[r2SCAN] Hf4TiPt3 (Cmmm): density ρ = 15.21 g cm⁻³, mean NN distance = 2.776 Å, unit-cell parameter a = 6.530 Å, b-axis lattice constant = 9.597 Å, length of lattice vector c = 4.692 Å, average distance from the Hf site to its 12 nearest neighbors = 3.025 Å
[r2SCAN] ZnCd3Si4As8 (C2, No. 5): E_form = -0.21 eV/atom